Computed values

formula  space group  method  result
hexagonal WNbS4  P-6m2  PBE+D3(BJ)  volume of the unit cell 107.9 Å³; number of atoms in the cell 6
monoclinic Na2Be3Al2F14  P21/m  r²SCAN+rVV10  conventional cell volume (Z = 2) 561.5 Å³
hexagonal SrIn2As2  P63/mmc  PBE+D3  volume of the conventional unit cell (Z = 2) 281.6 Å³; volume per atom 28.16 Å³
K2HfZr2S6  C2/m  DFT (r2SCAN)  cell volume 532.6 Å³; number of atoms in the cell 22
Mn8VSi15O40  P-1  r²SCAN+U  cell volume V 629.1 Å³; number of formula units Z 1; volume per atom 9.830 Å³
Mg2HgZnTe4  R3m  DFT (LDA)  unit cell volume (hexagonal axes) 753.6 Å³; number of atoms in the cell 24; volume per atom 31.40 Å³
AlGa3N2As2  Fmm2  SevenNet-0 (machine-learned potential)  unit cell volume 541.3 Å³; number of formula units Z 4
Bi2FePdO6  P-1  r²SCAN+U+rVV10  conventional cell volume 278.8 Å³; number of atoms in the cell 20
tetragonal NaMgBN2  I-4m2  DFT (r2SCAN)  volume of the unit cell 147.0 Å³; number of atoms in the cell 10
trigonal ordered Ba0.5Sr0.5HgP  P-3m1  DFT-PBEsol  volume of the unit cell 156.8 Å³; number of atoms in the cell 6
HgZn2S3  R3m  Stillinger-Weber (force field)  cell volume (hexagonal axes, Z = 3) 386.6 Å³
monoclinic NbWMo2S8  Cm  GFN1-xTB (tight binding)  unit cell volume 410.7 Å³; number of formula units Z 2; volume per atom 17.11 Å³
orthorhombic TiAgGa  Amm2  DFT (r2SCAN)  conventional cell volume 97.93 Å³; number of formula units Z 2
monoclinic K3La2InO6  C2/m  DFT (r2SCAN)  unit-cell volume 412.8 Å³; number of atoms in the cell 24
trigonal In3Al3N2Sb4  P3m1  PET-MAD-S 1.6 (machine-learned potential)  volume of the conventional unit cell 300.2 Å³; number of formula units Z 1; volume per atom 25.02 Å³
tetragonal ordered InSb2O4Br0.5Cl0.5  I4/mmm  DFT (r2SCAN)  cell volume (32 atoms) 495.2 Å³; volume per atom 15.47 Å³
Cd4SnSe2Te3  R3m  DFT-PBEsol  cell volume V (hexagonal axes, 30 atoms) 773.5 Å³; volume per atom 25.78 Å³
monoclinic Ba4CdZnP4  P21  r²SCAN+rVV10  unit cell volume 588.0 Å³; number of formula units Z 2; volume per atom 29.40 Å³
orthorhombic Ba2BiAs2  Fmmm  DFT-PBE  cell volume V (Z = 8) 1386 Å³; volume per atom 34.66 Å³
NaCaHoH6  P-6  DFT (r2SCAN)  conventional cell volume (9 atoms) 100.2 Å³; volume per atom 11.13 Å³
orthorhombic ordered Ga0.5Al0.5P0.25As0.75  Pmm2  DFT (r2SCAN)  cell volume V 177.5 Å³; number of atoms in the cell 8; volume per atom 22.19 Å³
orthorhombic MgZrPt2  Cmcm  DFT (r2SCAN)  unit cell volume 285.5 Å³; number of formula units Z 4
K2NiF4-type Ba2ZrO4  -  rigid-ion Morse (force field)  unit cell volume 238.5 Å³; number of atoms in the cell 14
cubic ordered InSb0.75P0.25  P-43m  DFT-PBE  unit cell volume (8 atoms) 269.6 Å³
MgS  P63mc  PET-OMat-S+D3(BJ) (machine-learned potential)  unit-cell volume (Z = 4) 178.0 Å³
Ba4Cr2O7  Cmce  PBE+U  volume of the unit cell (Z = 4) 875.7 Å³
tetragonal LaYTi2O5S2  I4mm  DFT (r2SCAN)  volume of the unit cell 341.7 Å³; number of formula units Z 2; volume per atom 15.53 Å³
monoclinic Pd2Ni2AuIn5  Pm  DFT-PBEsol  unit cell volume (10 atoms) 182.1 Å³
Ti2InC MAX phase  -  DFT-PBE  volume of the conventional unit cell 121.7 Å³; number of atoms in the cell 8
cubic WAu  Pm-3m  DFT-PBE  unit cell volume 33.78 Å³; number of formula units Z 1
TiCo2InN  P4/mmm  DFT-PBEsol  unit cell volume 60.42 Å³; number of atoms in the cell 5
monoclinic Sr9La6Al6Re2Tc2O35  C2/m  DFT (r2SCAN)  unit-cell volume (120 atoms) 1504 Å³; volume per atom 12.53 Å³